crystal  symmetry  system  theory  remark  surface energy γ [J/m²]
V7W2Mo2 (10-1) surface  C2/m  -  r²SCAN  -  3.0
PtAu3 (110) surface  Pmmm  11.6 Å thick  TM  doubtful: it includes the strain energy of another functional's geometry  1.4
TlO4Br (001) surface  Pnma  3.8 Å thick  r²SCAN  -  0.1
Gd3CuO6  P-1  (110) surface  r²SCAN  -  1.1
KZn4Sb3O12 (3-1-21) surface  R3  -  r²SCAN  -  1.2
Nb3Al2C (210) surface  P4132  -  r²SCAN  -  2.6
Mo3Se4 (10-11) surface  R-3  -  r²SCAN  -  0.3
Na2CdSTe (11-20) surface  P3m1  4.6 Å thick  MS-PBEl  doubtful: it includes the strain energy of another functional's geometry  0.2
chalcopyrite BeCN2 (102) surface  -  -  r2SCAN+rVV10  -  2.3
La3ZnAlS7 (0001) surface  P63  -  r²SCAN  -  0.7
Rb3BiSe3 (210) surface  P213  Bi termination above Rb  r2SCAN+rVV10  -  0.4
Y2Mo2Ge2C (100) surface  C2/m  13.7 Å thick  r²SCAN  -  2.4